When cubic CaCu6O8 in Fm-3m is calculated with r2SCAN, the 1D u_rms(Ca) at 298 K is 0.071 Å, the 1D u_rms(Cu) at 298 K is 0.072 Å and the 1D u_rms(O) at 298 K is 0.079 Å.